First-principles data

r2SCAN run on LaCoSi2 (Cmcm) finished: ωp = 2.63 eV, RMS Fermi velocity = 3.21 ×10⁵ m/s, resistivity–mean free path product (ρλ) = 25.1 ×10⁻¹⁶ Ω m², ωp,min = 1.76 eV, max. plasma freq. = 3.24 eV, product of bulk resistivity and mean free path (ρ0λ) along the optimal axis = 17.9 ×10⁻¹⁶ Ω m²
r2SCAN run on Hf2WRu5B2 (#127) finished: ωp = 2.06 eV, RMS Fermi velocity = 3.54 ×10⁵ m/s, resistivity–mean free path product (ρλ) = 46.4 ×10⁻¹⁶ Ω m², ωp,min = 1.95 eV, max. plasma freq. = 2.27 eV, product of bulk resistivity and mean free path (ρ0λ) along the optimal axis = 39.5 ×10⁻¹⁶ Ω m²
r2SCAN+rVV10 run on LaSn2Bi (#123) finished: ωp = 6.71 eV, RMS Fermi velocity = 8.99 ×10⁵ m/s, resistivity–mean free path product (ρλ) = 10.6 ×10⁻¹⁶ Ω m², ωp,min = 6.14 eV, max. plasma freq. = 7.73 eV, product of bulk resistivity and mean free path (ρ0λ) along the optimal axis = 8.34 ×10⁻¹⁶ Ω m²
r2SCAN run on LaIr5P2 (Immm) finished: ωp = 3.60 eV, RMS Fermi velocity = 4.40 ×10⁵ m/s, resistivity–mean free path product (ρλ) = 17.9 ×10⁻¹⁶ Ω m², ωp,min = 2.65 eV, max. plasma freq. = 4.49 eV, product of bulk resistivity and mean free path (ρ0λ) along the optimal axis = 12.3 ×10⁻¹⁶ Ω m²